DFT (PBEsol) predicts that CaPd4O8 [No. 166] has an average volume per atom of 13.9 Å3/atom.